DFT (r2SCAN) predicts that rhombohedral GaMo3O6 (gallium molybdenum oxide) (space group R-3) has a volume of the unit cell (hexagonal axes, 60 atoms) of 715.2 Å³ and a volume per atom of 11.92 Å³.

DFT (PBEsol) predicts that tetragonal Cs2SiCl5F (space group I4mm) has a cell volume V (Z = 2) of 508.3 Å³ and a volume per atom of 28.24 Å³.

vdW-DF predicts that trigonal Rb2Sn2AsBi (space group P3m1) has a cell volume of 243.8 Å³ and a number of formula units Z of 1.

DFT (PBE) gives rhombohedral intermetallic NbCu5 (space group R-3c) a cell volume V (hexagonal axes, Z = 6) of 470.0 Å³ and a volume per atom of 13.05 Å³.

MACE-MPA-0 (machine-learned potential) gives cubic PbZrSrBaO6 (space group F-43m) a cell volume of 622.1 Å³ and a number of formula units Z of 4.

PET-OMat-S+D3(BJ) (machine-learned potential) gives rhombohedral NiClBr (space group R3m) a volume of the conventional unit cell (hexagonal axes, Z = 3) of 189.4 Å³.

DFT (r2SCAN) predicts that tetragonal intermetallic SrCa2 (space group P4/nmm) has a unit cell volume of 284.3 Å³ and a number of formula units Z of 2.

DFT (r2SCAN) predicts that monoclinic Cu2Pb4Se3S2 (space group C2/m) has a unit cell volume of 558.6 Å³, a number of atoms in the cell of 22 and a volume per atom of 25.39 Å³.

DFT (PBEsol) gives tetragonal intermetallic PtAl4Ga (space group P4/mmm) a cell volume of 105.6 Å³ and a number of atoms in the cell of 6.

r²SCAN+U gives cubic double perovskite TaCrSr2O6 a unit-cell volume of 492.0 Å³, a number of atoms in the cell of 40 and a volume per atom of 12.30 Å³.

MACE-MPA-0 (machine-learned potential) gives MgCo2In (space group P4/mmm) a unit cell volume of 58.62 Å³ and a number of formula units Z of 1.

DFT (r2SCAN) gives hexagonal intermetallic Th3RuPt2Al3 (space group P-62m) a volume of the conventional unit cell of 376.6 Å³ and a number of formula units Z of 2.

rev-vdW-DF2 gives MgCu2-type Zn2Zr a unit-cell volume of 391.4 Å³ and a number of atoms in the cell of 24.

hybrid DFT (HSE06) predicts that PdNiCuGa (space group I-4m2) has a conventional cell volume (Z = 2) of 101.7 Å³.

PET-OMat-S (machine-learned potential) gives beta-Sn3N4 a conventional cell volume (Z = 2) of 240.0 Å³ and a volume per atom of 17.14 Å³.

PET-OMat-S (machine-learned potential) gives trigonal InAl2N3 (indium aluminum nitride) (space group P3m1) a conventional cell volume (Z = 1) of 74.10 Å³ and a volume per atom of 12.35 Å³.

DFT (LDA) predicts that rhombohedral MgHgZn2S4 (magnesium mercury zinc sulfide) (space group R3m) has a volume of the conventional unit cell (hexagonal axes) of 504.1 Å³ and a number of formula units Z of 3.

DFT (r2SCAN) predicts that trigonal Na3Ta8N12 (sodium tantalum nitride) (space group P-31m) has a unit cell volume (Z = 1) of 262.7 Å³.

PET-OMat-S (machine-learned potential) predicts that monoclinic ZrHf3Ge2Si6 (space group C2) has a unit cell volume of 403.2 Å³ and a number of atoms in the cell of 24.

MS-B86bl gives cubic Zr6SnSi (zirconium tin silicide) (space group Pm-3) a conventional cell volume of 169.3 Å³, a number of formula units Z of 1 and a volume per atom of 21.16 Å³.

mBEEF predicts that NaCl-type SnS has a volume of the unit cell (8 atoms) of 197.2 Å³ and a volume per atom of 24.65 Å³.

DFT (PBEsol) gives orthorhombic SiGeO4 (space group Pnc2) a unit cell volume (12 atoms) of 101.5 Å³.

MACE-MPA-0 (machine-learned potential) gives YH3O3 (space group P63/m) a cell volume of 123.6 Å³ and a number of atoms in the cell of 14.

DFT (r2SCAN) predicts that PdCu6 (space group R-3m) has a unit cell volume (hexagonal axes) of 252.2 Å³, a number of atoms in the cell of 21 and a volume per atom of 12.01 Å³.